DFT results

With HSE, we obtain for the zinc gadolinium platinum germanide ZnGdPtGe$_2$ (space group I$\bar{4}$m2, no. 119) (remark: another spin order may be lower) a net moment of 7.11 μB/formula unit.
Calculations on GdRu2Si (space group Cmcm) with r²SCAN (remark: the magnetic order is undecided) yield a net moment of 0.00 μB/formula unit.
With HISS, we obtain for intermetallic CoPdNi$_2$ (space group I$\bar{4}$m2, no. 119) (remark: doubtful: the cells may be in different spin or electronic states, so their differences needn't come from the stated change; another spin order may be lower) a net moment of 4.32 μB/formula unit.
Calculations on the silver cobalt fluoride Ag$_3$CoF$_6$ (space group R$\bar{3}$, no. 148) with r²SCAN (remark: another spin order may be lower) yield a net moment of 4.0 μB/formula unit.